First-principles data

According to HSE, MoNa$_{3}$Br$_{8}$ (C222) has a max abs(m) in Mo atomic spheres of 1.35 Bohr magnetons. At the r2SCAN+rVV10 level, ordered GeSe$_{0.5}$S$_{0.5}$ (Pmc2$_{1}$) (at 600 K) shows a median mean free path Λ of thermal energy carriers of 13 nm, a median group velocity of heat-carrying phonons of 1.9 km/s and a thermal-conductivity-weighted median phonon lifetime of 6.3 ps. According to r²SCAN, Al$_{2}$MnCr$_{3}$ (P4mm) has a modulus of rigidity (G) of 84 GPa. At the GGA-PBEsol level, LiAuH2 (R-3m) shows a K$_{0}$ of 43 GPa. At the r2SCAN+rVV10 with HSE06 band edges level, the cubic Pd(110)/orthorhombic InS(100) contact (remark: this method failed a lab check: a barrier's change between two metals on one substrate) shows an n-type barrier height of 0.34 eV and a p-type barrier height of 1.54 eV. At the HSE level, Re$_{2}$ScBa$_{4}$O$_{12}$ (R$\bar{3}$m) shows a computed band gap of 0.1 eV. According to r2SCAN+rVV10, V$_{2}$ZrS$_{5}$ (P$\bar{1}$) has a maximum atomic magnetic moment μ$_{max}$ of 1.66 Bohr magnetons and a J$_{s}$ of 0.00 T. At the r²SCAN level, ordered NiSb$_{1.5}$As$_{0.5}$ (Pm) shows an EFG tensor eigenvalue V$_{zz}$ for As of 8.15 ×10²¹ V/m², a η$_{Q}$(As) of 0.42, a magnitude of the As quadrupole coupling constant of 61.3 MHz and a highest As NQR frequency of 31.5 MHz. At the HSE level, Nb$_{3}$CoTe$_{6}$ (P6$_{3}$22) shows a computed band gap of 0.0 eV. At the r²SCAN level, BaPtAs$_{2}$O$_{8}$ (P$\bar{3}$) shows a K$_{0}$ of 57 GPa. According to N12, an aluminum atom occupying a silicon lattice site (Al$_{Si}$) in Pt$_{3}$Si (Pnma) (1 in 8) (remark: doubtful: it includes the strain energy of another functional's geometry) has a ΔE$_{sub}$ of -0.2 eV. At the r²SCAN level, Mn2RhIr (I4/mmm) shows an unsigned on-site spin magnetic moment (Mn, w/ SOC) of 3.52 Bohr magnetons. According to r²SCAN, the (210) facet of antiperovskite InSc$_{3}$N (Pm$\bar{3}$m) has a vacuum work function of 3.3 eV. At the r²SCAN level, Mg$_{4}$Ca$_{3}$Si$_{4}$ (Immm) shows a ⟨V$_{Bader}$⟩(Ca) of 14.9 Å3, a ⟨V$_{Bader}$⟩(Mg) of 7.2 Å3 and a ⟨V$_{Bader}$⟩(Si) of 41.8 Å3. At the r²SCAN level, Pd$_{3}$Ba$_{2}$Si$_{5}$ (Ibam) shows an unscreened Drude ħω_p of 3.06 eV, a lowest unscreened intraband plasma energy over electric-field directions of 2.90 eV, an energy of the lowest-lying plasmon of 12.67 eV, a localised surface plasmon Q factor (−ε$_{1}$/ε$_{2}$) for 633 nm light of 0.25, a solar absorptance at zero transmittance of 43 % and a T$_{lum}$ (film thickness 10 nm) of 37 %. According to PBEsol+DMFT, NiRhLa$_{2}$B$_{2}$N$_{2}$ (P$\bar{4}$m2) has a largest screened d-shell local moment in the paramagnetic phase of 0.032 Bohr magnetons and a largest unscreened (instantaneous) d-shell local moment of 1.222 Bohr magnetons. According to r²SCAN, ordered LaGa$_{1.5}$Al$_{0.5}$ (Fmmm) has a number of 4p electrons per gallium atom in filled states of 2.3, a band center ε_4p − E$_{F}$ of occupied Ga states of -2.16 eV, a number of 3p electrons per aluminum atom in filled states of 2.1 and a band center ε_3p − E$_{F}$ of occupied Al states of -2.23 eV. At the r²SCAN level, Cr on In2AsP(110) shows a specific interfacial energy of 1.23 J/m². At the HSE level, a boron atom occupying a silicon lattice site (B$_{Si}$) in sinoite (Si$_{2}$N$_{2}$O) (remark: shallow levels aren't counted) shows a highest stable charge state of 1 e and a lowest charge at which the defect is stable of -1 e. According to r²SCAN, Pt$_{3}$Pd$_{2}$Sc$_{4}$ (C2/m) has a real permittivity ε′ at 633 nm of -0.88 and an imaginary part of the dielectric constant at a wavelength of 633 nm of 12. According to HSE, Nd$_{2}$OSeF$_{2}$ (P6$_{3}$/m) (remark: 4f levels left out) has a computed band gap of 3.7 eV. At the r²SCAN level, SnPt$_{2}$LaSb (P4/nmm) shows a minimum platinum–antimony bond distance d$_{min}$ of 2.60 Å, a minimum platinum–tin bond distance d$_{min}$ of 2.68 Å and a minimum lanthanum–platinum bond distance d$_{min}$ of 3.43 Å. At the GGA-PBEsol level, Zn$_{5}$BeS$_{5}$Se (P3m1) shows a θ$_{D}$ from the mean sound velocity of 359.3 K. At the r2SCAN+D3(BJ) level, Zn$_{2}$MgO$_{3}$ (P3m1) (+2.4% uniaxial strain along [11-20]) shows a strain energy of 2.493 meV atom⁻¹ and a tension-positive uniaxial stress of 2.823 GPa. According to r2SCAN+rVV10, Y$_{2}$LaSb$_{3}$ (P$\bar{3}$m1) has a stiffness coefficient c$_{11}$ of 110 GPa, a stiffness coefficient c$_{12}$ of 31.8 GPa, a stiffness coefficient c$_{13}$ of 45.9 GPa, a stiffness coefficient c$_{33}$ of 96.7 GPa, a stiffness coefficient c$_{44}$ of 52.9 GPa and a stiffness coefficient c$_{14}$ of 19.9 GPa. At the r2SCAN+rVV10 level, amorphous Ga40Sn40In20 oxide (remark: a learned potential made the glass) shows a ρ of 6.23 g/cm^3. According to r2SCAN+SOC, V$_{2}$MgSr$_{3}$O$_{9}$ (P$\bar{3}$m1) has an electronic band gap at the r2SCAN+SOC level of 1.54 eV. According to vdW-DF-cx, Al$_{2}$Pt$_{2}$Ir (P$\bar{3}$m1) has a near-Fermi-level density of states (DOS, window half-width ≈ 0.2 eV) of 0.249 states/eV per atom, a G$_{VRH}$ of 73.95 GPa, a VRH Young's modulus of 195.9 GPa, an elastic modulus C$_{11}$ of 296.8 GPa, an elastic modulus C$_{12}$ of 143.5 GPa and an elastic modulus C$_{13}$ of 125.3 GPa. According to r²SCAN, NaMnSe$_{2}$O$_{8}$ (C2/m) has a conduction-band density-of-states effective mass of 13 mₑ, a N$_{C}$ (300 K) of 1.1e+21 per cm³, an energy difference from the first conduction band to the next with the same spin of 1.13 eV, a m$_{h}$* of 33 mₑ, a m$_{dh}$* of 17 mₑ and an effective density of states in the valence band at 300 K of 1.8e+21 per cm³. At the PBEsol+U level, CrW2Se2S4 (R3m) (remark: without LO-TO splitting) shows a highest optical phonon frequency at Γ of 407 cm-1. At the r²SCAN level, Ga$_{5}$RhZr$_{3}$ (P$\bar{6}$2m) shows an average interband contribution to Im(ε) in the 800–2500 nm range of 22. At the r²SCAN level, ordered PbZr$_{0.25}$Ti$_{0.75}$O$_{3}$ (I4mm) shows a mean linear CTE at 300 K of 2.8 10⁻⁶/K, a fully quasi-harmonic thermal expansion coefficient at 300 K of 2.8 10⁻⁶/K, a Grüneisen parameter γ at 300 K of 0.17, an isochoric temperature derivative of pressure at 300 K of 0.43 MPa/K, a zero-point lattice expansion ΔV/V of 0.08 % of volume and a volume V at T = 300 K of 13.45 Å³/atom.